| Crystal | Symmetry | Theory | Remark | Result |
|---|---|---|---|---|
| ordered Cd0.75Zn0.25Te | P-43m | r2SCAN + SOC | - | Seebeck coefficient S of the undoped material at 600 K -618 μV K⁻¹; Seebeck coefficient S of the undoped material at 900 K -401 μV K⁻¹ |
| ZrPtSi | Pnma | HSE06 + SOC | - | a-axis Seebeck coefficient α_a (undoped, T = 300 K) 24 μV K⁻¹; a-axis Seebeck coefficient α_a (undoped, T = 600 K) 54 μV K⁻¹; a-axis Seebeck coefficient α_a (undoped, T = 900 K) 50 μV K⁻¹; intrinsic b-axis thermopower at 300 K -26 μV K⁻¹; intrinsic b-axis thermopower at 600 K -36 μV K⁻¹; intrinsic b-axis thermopower at 900 K -36 μV K⁻¹ |
| ZnSb2 | P21/c | r2SCAN + SOC | The undoped crystal's own electrons and holes change the coefficient by 10 μV/K or more up to 10¹⁸ per cm³ at 600 K and up to 10¹⁹ at 900 K, and the second set's often at heavier doping and lower temperature too. Those values hang on the gap, and on giving electrons and holes the same relaxation time. r2SCAN usually makes a gap too narrow. HSE06 gives these bands a gap of 0.80 eV | undoped Seebeck coefficient along the third-best conducting direction at 300 K -883 μV K⁻¹; undoped Seebeck coefficient along the third-best conducting direction at 600 K -431 μV K⁻¹; undoped Seebeck coefficient along the third-best conducting direction at 900 K -254 μV K⁻¹ |
| Mg2Si2AsP3 | C2 | r2SCAN + SOC | - | intrinsic Seebeck coefficient along the direction of highest electrical conductivity at 900 K -379 μV K⁻¹; thermoelectric power of the undoped crystal along its second-best conducting axis at 900 K -457 μV K⁻¹; undoped Seebeck coefficient along the third-best conducting direction at 900 K -469 μV K⁻¹ |
| Mg2Sr2P3 | C2/m | HSE06 + SOC | - | intrinsic Seebeck coefficient along the direction of highest electrical conductivity at 600 K 58 μV K⁻¹; intrinsic Seebeck coefficient along the direction of highest electrical conductivity at 900 K 38 μV K⁻¹; thermoelectric power of the undoped crystal along its second-best conducting axis at 600 K -409 μV K⁻¹; thermoelectric power of the undoped crystal along its second-best conducting axis at 900 K -313 μV K⁻¹; undoped Seebeck coefficient along the third-best conducting direction at 900 K -222 μV K⁻¹ |
| HgCuAgSiS4 | I-4 | r2SCAN + SOC | The undoped crystal's own electrons and holes change the coefficient by 10 μV/K or more up to 10¹⁸ per cm³ at 600 K and up to 10¹⁹ at 900 K, and the second set's often at heavier doping and lower temperature too. Those values, of which some even have their sign reversed, hang on the gap, and on giving electrons and holes the same relaxation time. r2SCAN usually makes a gap too narrow. HSE06 gives these bands a gap of 1.45 eV | Seebeck coefficient S of the undoped material at 600 K -372 μV K⁻¹; Seebeck coefficient S of the undoped material at 900 K -262 μV K⁻¹ |
| InBiSeS2 | P21/m | HSE06 + SOC | - | intrinsic Seebeck coefficient along the direction of highest electrical conductivity at 900 K -463 μV K⁻¹ |
| MgBa2SbAs | Cmc21 | r2SCAN + SOC | The undoped crystal's own electrons and holes change the coefficient by 10 μV/K or more up to 10¹⁸ per cm³ at 900 K, and the second set's often at heavier doping and lower temperature too. Those values hang on the gap, and on giving electrons and holes the same relaxation time. r2SCAN usually makes a gap too narrow. HSE06 gives these bands a gap of 1.24 eV | a-axis Seebeck coefficient α_a (undoped, T = 600 K) -386 μV K⁻¹; a-axis Seebeck coefficient α_a (undoped, T = 900 K) -331 μV K⁻¹ |
| ZnCa2N2 | I4/mmm | r2SCAN + SOC | The undoped crystal's own electrons and holes change the coefficient by 10 μV/K or more up to 10¹⁹ per cm³ at 900 K, and the second set's often at heavier doping and lower temperature too. Those values hang on the gap, and on giving electrons and holes the same relaxation time. r2SCAN usually makes a gap too narrow. HSE06 gives these bands a gap of 1.63 eV | a-axis Seebeck coefficient α_a (undoped, T = 600 K) -10 μV K⁻¹; a-axis Seebeck coefficient α_a (undoped, T = 900 K) -4 μV K⁻¹; intrinsic S_cc(600 K) 862 μV K⁻¹; intrinsic S_cc(900 K) 392 μV K⁻¹ |
| Bi2Cu2O2TeSe | P4mm | r2SCAN + SOC | The undoped crystal's own electrons and holes change the coefficient by 10 μV/K or more up to 10²⁰ per cm³ at 300 K, up to 10²⁰ at 600 K and up to 10²¹ at 900 K, and the second set's often at heavier doping and lower temperature too. Those values, of which some even have their sign reversed, hang on the gap, and on giving electrons and holes the same relaxation time. r2SCAN can close a real gap. HSE06 gives these bands a gap of 0.24 eV | Seebeck coefficient S of the undoped material at 300 K 19 μV K⁻¹; Seebeck coefficient S of the undoped material at 600 K 11 μV K⁻¹; Seebeck coefficient S of the undoped material at 900 K -15 μV K⁻¹ |
| Pt2CuS4 | P2/m | HSE06 + SOC | - | intrinsic Seebeck coefficient along the direction of highest electrical conductivity at 600 K 434 μV K⁻¹; intrinsic Seebeck coefficient along the direction of highest electrical conductivity at 900 K 380 μV K⁻¹; thermoelectric power of the undoped crystal along its second-best conducting axis at 600 K -740 μV K⁻¹; thermoelectric power of the undoped crystal along its second-best conducting axis at 900 K -560 μV K⁻¹; undoped Seebeck coefficient along the third-best conducting direction at 600 K -655 μV K⁻¹; undoped Seebeck coefficient along the third-best conducting direction at 900 K -543 μV K⁻¹ |
| Ag6TaVS8 | P-4m2 | r2SCAN + SOC | The undoped crystal's own electrons and holes change the coefficient by 10 μV/K or more up to 10¹⁸ per cm³ at 900 K, and the second set's often at heavier doping and lower temperature too. Those values hang on the gap, and on giving electrons and holes the same relaxation time. r2SCAN usually makes a gap too narrow. HSE06 gives these bands a gap of 1.84 eV | a-axis Seebeck coefficient α_a (undoped, T = 600 K) 875 μV K⁻¹; a-axis Seebeck coefficient α_a (undoped, T = 900 K) 628 μV K⁻¹; intrinsic S_cc(600 K) 494 μV K⁻¹; intrinsic S_cc(900 K) 434 μV K⁻¹ |
| SrGe3S4 | Pm | HSE06 + SOC | - | intrinsic Seebeck coefficient along the direction of highest electrical conductivity at 600 K -584 μV K⁻¹; intrinsic Seebeck coefficient along the direction of highest electrical conductivity at 900 K -374 μV K⁻¹; thermoelectric power of the undoped crystal along its second-best conducting axis at 600 K -442 μV K⁻¹; thermoelectric power of the undoped crystal along its second-best conducting axis at 900 K -270 μV K⁻¹; undoped Seebeck coefficient along the third-best conducting direction at 600 K 349 μV K⁻¹; undoped Seebeck coefficient along the third-best conducting direction at 900 K 234 μV K⁻¹ |
| AgThPO | P4/nmm | r2SCAN + SOC | The undoped crystal's own electrons and holes change the coefficient by 10 μV/K or more up to 10¹⁸ per cm³ at 300 K, up to 10¹⁹ at 600 K and up to 10¹⁹ at 900 K, and the second set's often at heavier doping and lower temperature too. Those values hang on the gap, and on giving electrons and holes the same relaxation time. r2SCAN usually makes a gap too narrow. HSE06 gives these bands a gap of 0.30 eV | a-axis Seebeck coefficient α_a (undoped, T = 300 K) -49 μV K⁻¹; a-axis Seebeck coefficient α_a (undoped, T = 600 K) -36 μV K⁻¹; a-axis Seebeck coefficient α_a (undoped, T = 900 K) -19 μV K⁻¹; intrinsic S_cc(300 K) 85 μV K⁻¹; intrinsic S_cc(600 K) 80 μV K⁻¹; intrinsic S_cc(900 K) 92 μV K⁻¹ |
| LiP5 | Pna21 | HSE06 + SOC | - | Seebeck coefficient S of the undoped material at 900 K -262 μV K⁻¹ |
| Ti3O3N2 | Cmcm | r2SCAN + SOC | - | Seebeck coefficient S of the undoped material at 900 K -57 μV K⁻¹ |
| ordered Hg0.5Cd0.5Te | Cm | r2SCAN + SOC | The undoped crystal's own electrons and holes change the coefficient by 10 μV/K or more up to 10¹⁸ per cm³ at 300 K, up to 10¹⁹ at 600 K and up to 10²⁰ at 900 K, and the second set's often at heavier doping and lower temperature too. Those values, of which some even have their sign reversed, hang on the gap, and on giving electrons and holes the same relaxation time. r2SCAN usually makes a gap too narrow. HSE06 gives these bands a gap of 0.45 eV | undoped Seebeck coefficient along the third-best conducting direction at 300 K -178 μV K⁻¹; undoped Seebeck coefficient along the third-best conducting direction at 600 K -114 μV K⁻¹; undoped Seebeck coefficient along the third-best conducting direction at 900 K -94 μV K⁻¹ |
| GaCdAgTe3 | Cm | HSE06 + SOC | - | intrinsic Seebeck coefficient along the direction of highest electrical conductivity at 300 K -181 μV K⁻¹; intrinsic Seebeck coefficient along the direction of highest electrical conductivity at 600 K -119 μV K⁻¹; intrinsic Seebeck coefficient along the direction of highest electrical conductivity at 900 K -110 μV K⁻¹; thermoelectric power of the undoped crystal along its second-best conducting axis at 300 K -713 μV K⁻¹; thermoelectric power of the undoped crystal along its second-best conducting axis at 600 K -370 μV K⁻¹; thermoelectric power of the undoped crystal along its second-best conducting axis at 900 K -238 μV K⁻¹ |
| AgPSe3F6 | C2/m | r2SCAN + SOC | - | intrinsic Seebeck coefficient along the direction of highest electrical conductivity at 900 K 687 μV K⁻¹; thermoelectric power of the undoped crystal along its second-best conducting axis at 900 K 259 μV K⁻¹; undoped Seebeck coefficient along the third-best conducting direction at 900 K -888 μV K⁻¹ |
| AgCaSb | Pnma | r2SCAN + SOC | The undoped crystal's own electrons and holes change the coefficient by 10 μV/K or more up to 10¹⁸ per cm³ at 300 K, up to 10¹⁹ at 600 K and up to 10¹⁹ at 900 K, and the second set's often at heavier doping and lower temperature too. Those values hang on the gap, and on giving electrons and holes the same relaxation time. r2SCAN usually makes a gap too narrow. HSE06 gives these bands a gap of 0.33 eV | Seebeck coefficient S of the undoped material at 300 K 85 μV K⁻¹; Seebeck coefficient S of the undoped material at 600 K 33 μV K⁻¹; Seebeck coefficient S of the undoped material at 900 K 9 μV K⁻¹ |
| PdNi3Ti2HfAs4 | Pm | HSE06 + SOC | - | Seebeck coefficient S of the undoped material at 300 K -13 μV K⁻¹; Seebeck coefficient S of the undoped material at 600 K -14 μV K⁻¹; Seebeck coefficient S of the undoped material at 900 K -9 μV K⁻¹ |
| ordered Sr0.5Ca0.5S3 | C2 | r2SCAN + SOC | - | intrinsic Seebeck coefficient along the direction of highest electrical conductivity at 600 K 321 μV K⁻¹; intrinsic Seebeck coefficient along the direction of highest electrical conductivity at 900 K 237 μV K⁻¹; thermoelectric power of the undoped crystal along its second-best conducting axis at 600 K -26 μV K⁻¹; thermoelectric power of the undoped crystal along its second-best conducting axis at 900 K 81 μV K⁻¹; undoped Seebeck coefficient along the third-best conducting direction at 600 K 629 μV K⁻¹; undoped Seebeck coefficient along the third-best conducting direction at 900 K 467 μV K⁻¹ |
| La3CuSiSe7 | P63 | r2SCAN + SOC | - | Seebeck coefficient S of the undoped material at 900 K -484 μV K⁻¹ |
| α-diarsenic tritelluride | C2/m | r2SCAN + SOC | The undoped crystal's own electrons and holes change the coefficient by 10 μV/K or more up to 10¹⁹ per cm³ at 600 K and up to 10²⁰ at 900 K, and the second set's often at heavier doping and lower temperature too. Those values, of which some even have their sign reversed, hang on the gap, and on giving electrons and holes the same relaxation time. r2SCAN usually makes a gap too narrow. HSE06 gives these bands a gap of 0.58 eV | Seebeck coefficient S of the undoped material at 300 K -103 μV K⁻¹; Seebeck coefficient S of the undoped material at 600 K -122 μV K⁻¹; Seebeck coefficient S of the undoped material at 900 K -126 μV K⁻¹ |